Computed values

ScFeRuP2 (I-4m2)
functional: r2SCAN meta-GGA
density of states at the Fermi energy: 0.43 per eV per atom

Al3N2As (P63mc)
functional: r2SCAN meta-GGA
density of states within about 0.4 eV of the Fermi energy: 0.084 states/eV per atom

LaRh3As2 (C2/m, monoclinic)
functional: r2SCAN meta-GGA
number of 4s electrons per arsenic atom in filled states: 1.5
As 4s-band center vs. EF (occupied states): -12.08 eV
number of 4p electrons per arsenic atom in filled states: 3.4
As 4p-band center vs. EF (occupied states): -4.50 eV

Cu2MgSiSe4 (I-42m, tetragonal)
functional: r2SCAN meta-GGA
rms thermal displacement of Cu atoms parallel to c at 298 K: 0.138 Å
√⟨u_⊥c²⟩ of Cu at 298 K: 0.133 Å
rms thermal displacement of Mg atoms parallel to c at 298 K: 0.136 Å
√⟨u_⊥c²⟩ of Mg at 298 K: 0.116 Å
rms thermal displacement of Si atoms parallel to c at 298 K: 0.090 Å
√⟨u_⊥c²⟩ of Si at 298 K: 0.093 Å